crystal; space group; system; functional; remark; result
In₃Te₄; #166; -; r2SCAN+rVV10; -; "optical reflectivity R at 450 nm 50 %; optical reflectivity R at 550 nm 42 %; optical reflectivity R at 633 nm 43 %; optical reflectivity R at 650 nm 43 %"
Ag₃In₂SbSe₆; #164; -; DFT-r2SCAN; -; "Vzz(In) 0.17 ×10²¹ V/m²; In quadrupolar asymmetry parameter ηQ 0.00; modulus of the indium nuclear quadrupole coupling e²Qq/h 3.12 MHz; In NQR frequency ν_NQR (highest line) 0.520 MHz; Vzz(Sb) 3.30 ×10²¹ V/m²; Sb quadrupolar asymmetry parameter ηQ 0.00"
L21 Au₂ZrIn; -; -; DFT-r2SCAN; -; computed band-gap energy (incl. SOC) 0.00 eV
Y₂NiZn₇; #115; -; DFT-r2SCAN; -; "optical reflectivity R at 450 nm 47 %; optical reflectivity R at 550 nm 61 %; optical reflectivity R at 633 nm 68 %; optical reflectivity R at 650 nm 69 %"
GeSeS; #59; 4 + 4 superlattice; r2SCAN+D3(BJ); -; 50th-percentile optical transition energy 5.587 eV
Sc₂MgTiN; #123; -; DFT-r2SCAN; -; "shear elastic modulus 82.3 GPa; elastic modulus 198 GPa; Poisson coefficient 0.20; crystallographic density Dx 3.44 g/cm3; incompressibility K 110 GPa; universal anisotropy index (5G_V/GR + KV/KR − 6) 0.14"
BiAs; #160; -; r2SCAN+D4; -; net spin moment 0.00 μB per atom
BaBiO₃(010) [C2/m] contacted by MoSi₂(101) [I4/mmm]; -; -; r2SCAN+rVV10 with HSE06 band edges; this method failed a lab check: a barrier's change between two metals on one substrate; "n-type SBH -0.127 eV; p-type SBH 0.715 eV"
anti-ThCr2Si2-type Ce₂BiO₂; -; -; r2SCAN+rVV10; -; net spin moment 0.00 μB per atom
CdZnTeSe; Cc; -; r2SCAN+rVV10; -; constant-volume specific heat capacity at 298 K 0.250 J/g·K
Rb₂InBr₃; #15; -; r2SCAN+rVV10 shifted to the HSE06 gap; -; "RI at 589 nm (vibration direction 47° from a) 1.90; refractive index at 589 nm at 29° to the c axis 1.90; n (E ∥ b, λ = 589 nm) 1.97"
Ba₂CuAuO₄; #123; -; DFT-r2SCAN; -; "shear elastic modulus 32.7 GPa; elastic modulus 85.8 GPa; Poisson coefficient 0.31; crystallographic density Dx 7.38 g/cm3; incompressibility K 74.1 GPa; universal anisotropy index (5G_V/GR + KV/KR − 6) 1.0"